HSE gives Hf3 Ta5 V4 [I4mm] a unit cell volume of 424.0 Å³, a number of formula units Z of 2 and a volume per atom of 17.67 Å³.
r²SCAN predicts that Ba4 Bi1 Rh1 [C2/c] has a unit cell volume of 1026 Å³ and a number of formula units Z of 4.
DFT-LDA predicts that Ge1 Nb2 Ni2 Si1 [Imma] has a unit cell volume of 321.9 Å³ and a number of formula units Z of 4.
GGA-PBEsol gives zinc peroxide [Pa-3] a unit cell volume of 116.0 Å³ and a number of atoms in the cell of 12.
PET-OMat-S (machine-learned potential) predicts that HgTe [Pmmn] has a unit cell volume (12 atoms) of 482.0 Å³.
SevenNet-l3i5 (machine-learned potential) gives Ni2 Ta1 W3 [Fmm2] a unit cell volume (Z = 4) of 349.5 Å³.
GGA-PBEsol predicts that Hf4RhIn [P4/mmm] has a unit cell volume (Z = 1) of 119.4 Å³ and a volume per atom of 19.90 Å³.
PET-OMat-S (machine-learned potential) gives C1 Ge1 Sn1 Ta1 [Pmm2] (remark: doubtful: it relaxed to a cell whose proportions differ from the given one's by over 8%) a unit cell volume (4 atoms) of 80.44 Å³ and a volume per atom of 20.11 Å³.
DFT-LDA predicts that Bi1 F1 S1 [P3m1] has a unit cell volume of 56.16 Å³ and a number of formula units Z of 1.
r2SCAN+rVV10 gives Na2ScInBr6 [C2/m] a unit cell volume of 652.6 Å³, a number of formula units Z of 2 and a volume per atom of 32.63 Å³.
GGA-PBEsol predicts that Hg1 Mg1 Nd1 Rb1 [F-43m] (remark: not the ground state) has a unit cell volume (Z = 4) of 522.8 Å³ and a volume per atom of 32.68 Å³.
r2SCAN+U gives Cu15 O64 Sr40 Y1 [I-4m2] a unit cell volume of 3434 Å³ and a number of formula units Z of 2.
r²SCAN predicts that BaRh2Sb2 [I4/mmm] has a unit cell volume of 249.8 Å³, a number of formula units Z of 2 and a volume per atom of 24.98 Å³.
r²SCAN predicts that As1 P1 Sc2 [R-3m] has a unit cell volume (hexagonal axes, 12 atoms) of 236.5 Å³.
SevenNet-l3i5 (machine-learned potential) gives Ni3 Pb1 Pt1 Si1 [P3m1] a unit cell volume (Z = 2) of 176.3 Å³.
GGA-PBEsol predicts that zinc-blende ZnPo has a unit cell volume (8 atoms) of 247.8 Å³ and a volume per atom of 30.98 Å³.
Stillinger-Weber (force field) gives Cd2 Hg1 Te3 [I-4m2] a unit cell volume of 406.6 Å³ and a number of formula units Z of 2.
r²SCAN predicts that Pd2 Sb1 Sn1 Sr1 [P4/nmm] has a unit cell volume (10 atoms) of 231.3 Å³.
r2SCAN+rVV10 predicts that Cr1 O7 Sc1 Ta1 [P-1] has a unit cell volume of 510.8 Å³ and a number of formula units Z of 4.
r2SCAN+U predicts that F4 Fe1 Tl1 [C2/c] has a unit cell volume of 361.7 Å³ and a number of atoms in the cell of 24.
r²SCAN predicts that B6 Ca1 O12 Pb2 [R-3] has a unit cell volume (hexagonal axes) of 755.4 Å³ and a number of formula units Z of 3.
HSE gives Al7 As6 Ga1 P2 [Pm] a unit cell volume of 355.3 Å³ and a number of formula units Z of 1.
rev-vdW-DF2 gives rubidium silicide [P3m1] a unit cell volume (4 atoms) of 144.5 Å³.
GGA-PBEsol predicts that Ni1 Ti2 W1 [Fm-3m] has a unit cell volume of 227.3 Å³ and a number of atoms in the cell of 16.